Computed values

Q: What does r2SCAN+rVV10 give for the cesium sodium gallium chloride Cs2NaGaCl6 in P-3m1?
A: The volume of the conventional unit cell (10 atoms) is 282.2 Å³ and the volume per atom is 28.22 Å³.

Task: estimate the r2SCAN+rVV10 result for Al2 As2 Ca1 Ge2 in R-3m.
Answer: volume of the conventional unit cell (hexagonal axes, Z = 3) 477.5 Å³